[r²SCAN+U+rVV10] CuMn3Br8 (C2/m): fraction of the positive contribution to thermal expansion canceled by modes with negative Grüneisen parameters at 300 K (r2SCAN+U) = 0.00 %, average linear thermal expansion coefficient at 300 K from r2SCAN+U in the full quasi-harmonic approximation = 30.2 ppm/K, Eα² (E: Young's modulus, α: average linear CTE at 300 K from r2SCAN+U with vdW interactions) = 15.1 J/(m³ K²)